BeCuGaTe3 (Cm) was studied in mBEEF, where its cell volume (12 atoms) equals 305.6 Å³. TiHfCN (I-4m2) was studied in WC, where its cell volume (Z = 4) equals 174.3 Å³ and its volume per atom equals 10.89 Å³.